First-principles data

C12H12Br2CdN2 [C2/c, monoclinic] by r²SCAN+rVV10 => N-site Vzz -7.45 ×10²¹ V/m², ηQ(N) 0.10, N quadrupolar coupling magnitude 3.68 MHz, highest zero-field quadrupole resonance frequency of the N nuclei 2.86 MHz, Cd-site Vzz 7.51 ×10²¹ V/m², ηQ(Cd) 0.65
C18H16ClN2OP [P-1, triclinic] by r²SCAN+rVV10 => P-site Vzz -0.79 ×10²¹ V/m², ηQ(P) 0.43, O-site Vzz 8.60 ×10²¹ V/m², ηQ(O) 0.06, O quadrupolar coupling magnitude 5.33 MHz, highest zero-field quadrupole resonance frequency of the O nuclei 1.60 MHz
CaMgCu2Ge2 [P-3m1, trigonal] by r2SCAN => Ca-site Vzz -0.18 ×10²¹ V/m², ηQ(Ca) 0.00, Ca quadrupolar coupling magnitude 0.173 MHz, highest zero-field quadrupole resonance frequency of the Ca nuclei 0.037 MHz, Mg-site Vzz 0.47 ×10²¹ V/m², ηQ(Mg) 0.00
C10H8N2O4S [P-1, triclinic] by r²SCAN+rVV10 => S-site Vzz 5.31 ×10²¹ V/m², ηQ(S) 0.51, S quadrupolar coupling magnitude 8.92 MHz, highest zero-field quadrupole resonance frequency of the S nuclei 4.65 MHz
K4Sc3US8 [R-3m, rhombohedral] by r2SCAN => Sc-site Vzz 0.92 ×10²¹ V/m², ηQ(Sc) 0.65, Sc quadrupolar coupling magnitude 4.88 MHz, highest zero-field quadrupole resonance frequency of the Sc nuclei 0.999 MHz
NbMnP [P-62m, hexagonal] by r2SCAN => Nb-site Vzz -4.07 ×10²¹ V/m², ηQ(Nb) 0.91, Nb quadrupolar coupling magnitude 31.5 MHz, highest zero-field quadrupole resonance frequency of the Nb nuclei 4.88 MHz, Mn-site Vzz -0.82 ×10²¹ V/m², ηQ(Mn) 0.52
Rb2SrPuO4 [P2/m, monoclinic] by r²SCAN+U => Sr-site Vzz 10.5 ×10²¹ V/m², ηQ(Sr) 0.61, Sr quadrupolar coupling magnitude 77.6 MHz, highest zero-field quadrupole resonance frequency of the Sr nuclei 12.5 MHz
Fr3H2Cl [P-3m1, trigonal] by r²SCAN+rVV10 => H-site Vzz -0.009 ×10²¹ V/m², ηQ(H) 0.00, H quadrupolar coupling magnitude 0.0006 MHz, highest zero-field quadrupole resonance frequency of the H nuclei 0.0005 MHz, Cl-site Vzz 0.48 ×10²¹ V/m², ηQ(Cl) 0.00
RhSbTe [Pca2_1, orthorhombic] by r2SCAN => Rh-site Vzz -4.66 ×10²¹ V/m², ηQ(Rh) 0.11, Sb-site Vzz 30.0 ×10²¹ V/m², ηQ(Sb) 0.02, Sb quadrupolar coupling magnitude 394 MHz, highest zero-field quadrupole resonance frequency of the Sb nuclei 118 MHz
LiAgCu2Br4 [I-42m, tetragonal] by r²SCAN+rVV10 => Li-site Vzz -0.041 ×10²¹ V/m², ηQ(Li) 0.00, Li quadrupolar coupling magnitude 0.040 MHz, highest zero-field quadrupole resonance frequency of the Li nuclei 0.020 MHz, Ag-site Vzz -0.68 ×10²¹ V/m², ηQ(Ag) 0.00
h-ErMnO3 by r²SCAN+U => Mn-site Vzz 1.22 ×10²¹ V/m², ηQ(Mn) 0.22, Mn quadrupolar coupling magnitude 9.72 MHz, highest zero-field quadrupole resonance frequency of the Mn nuclei 2.89 MHz
KLiBiF6 [P-31c] by r2SCAN => F-site Vzz 10.9 ×10²¹ V/m², ηQ(F) 0.14
Ba4P2O [I4mm, tetragonal] by r²SCAN+rVV10 => O-site Vzz 3.69 ×10²¹ V/m², ηQ(O) 0.00, O quadrupolar coupling magnitude 2.28 MHz, highest zero-field quadrupole resonance frequency of the O nuclei 0.685 MHz
Pd3Te2Se6 [R-3] by r2SCAN => Te-site Vzz 29.9 ×10²¹ V/m², ηQ(Te) 0.00, Se-site Vzz 36.1 ×10²¹ V/m², ηQ(Se) 0.81
La2Ni4CuSn3 [P-4m2, tetragonal] by r2SCAN => La-site Vzz -3.17 ×10²¹ V/m², ηQ(La) 0.01, La quadrupolar coupling magnitude 15.8 MHz, highest zero-field quadrupole resonance frequency of the La nuclei 3.38 MHz, Cu-site Vzz 3.38 ×10²¹ V/m², ηQ(Cu) 0.00
K3Sn2Br7 [I4/mmm, tetragonal] by r²SCAN+rVV10 => Sn-site Vzz -2.02 ×10²¹ V/m², ηQ(Sn) 0.00
Rb3GdI6 [C2, monoclinic] by r²SCAN+rVV10 => Gd-site Vzz 1.54 ×10²¹ V/m², ηQ(Gd) 0.99, Gd quadrupolar coupling magnitude 47.2 MHz, highest zero-field quadrupole resonance frequency of the Gd nuclei 27.2 MHz
ordered PdSn0.5Si0.5 [P2_1/m, monoclinic] by r2SCAN => Sn-site Vzz -6.64 ×10²¹ V/m², ηQ(Sn) 0.26, Si-site Vzz -2.20 ×10²¹ V/m², ηQ(Si) 0.68
Y6Bi5Se [C2/m, monoclinic] by r²SCAN+rVV10 => Se-site Vzz 0.35 ×10²¹ V/m², ηQ(Se) 0.48
Ba2NdSbO6 [R-3] by r2SCAN => Sb-site Vzz 0.191 ×10²¹ V/m², ηQ(Sb) 0.00
DyCuAl [P-62m, hexagonal] by r2SCAN => Al-site Vzz 0.63 ×10²¹ V/m², ηQ(Al) 0.05, Al quadrupolar coupling magnitude 2.23 MHz, highest zero-field quadrupole resonance frequency of the Al nuclei 0.669 MHz
Ca2CuGe3 [Pmm2, orthorhombic] by r2SCAN => Cu-site Vzz 5.27 ×10²¹ V/m², ηQ(Cu) 0.62, Cu quadrupolar coupling magnitude 28.0 MHz, highest zero-field quadrupole resonance frequency of the Cu nuclei 14.9 MHz
SbCNS3F6 [P-1, triclinic] by r²SCAN+rVV10 => N-site Vzz -7.50 ×10²¹ V/m², ηQ(N) 0.19, N quadrupolar coupling magnitude 3.71 MHz, highest zero-field quadrupole resonance frequency of the N nuclei 2.95 MHz
Hf3Fe2Rh [P4/mmm, tetragonal] by r2SCAN => Fe-site Vzz 1.18 ×10²¹ V/m², ηQ(Fe) 0.00, Rh-site Vzz -3.95 ×10²¹ V/m², ηQ(Rh) 0.00